Computed values

titanium niobium carbide TiNb2C3 [C2/m] by PBEsol with the coupling to phonons -> Sommerfeld coefficient 7.40 mJ/(mol K²)